Calculated properties

crystal  symmetry  case  theory  result
K₃Mo₂Cl₉ (potassium nonachlorodimolybdate(III))  P6₃/m, no. 176  -  r2SCAN+U+rVV10  energy above hull (E_hull) 16 meV atom⁻¹; theoretical density 2.81 g/cc
cubic double perovskite Ba₂HoOsO₆  -  -  r2SCAN  M_tot (excl. 4f) 0.00 μB per formula unit
Y4C7  P21/c  neutral Y vacancy, site 4e at 0.13 0.2 0.79, Y-rich  r2SCAN  unrelaxed defect formation energy 7.27 eV; Δμ_tot 0.9 μB
HfSi2  P6422  -  r2SCAN  G-modulus 112 GPa; Young's modulus E 267 GPa
La₂ScCu₃Ge₄  P4̄m2, no. 115  -  r2SCAN  interband imaginary permittivity ε″ at 3 eV 14; interband imaginary permittivity ε″ at 5 eV 8.5
Tl₂AlH₅  P4/mmm, no. 123  -  evGW0@r2SCAN  computed minimum direct energy gap 2.632 eV
Hf4CN2  C2/m  -  r2SCAN  elongation of the Wulff shape 1.01; equilibrium crystal shape (ECS) flatness 1.2; relative area of the most exposed facet family in the Wulff construction 28 %; surface energy weighted by Wulff facet area fractions 2.14 J m⁻²; formation energy ΔE_f for a 5 nm crystallite -1.139 eV/atom; sphericity (Wulff construction) 0.91
Na₆CdCl₈  Fm3̄m, no. 225  -  r2SCAN  m*_DOS (electrons) 0.52 m0; effective density of states in the conduction band at 300 K 9.4e+18 cm⁻³; gap to the next-higher conduction band 1.68 eV; effective mass (holes) 3.8 m0; hole DOS effective mass 12 m0; effective valence band density of states (300 K) 1e+21 cm⁻³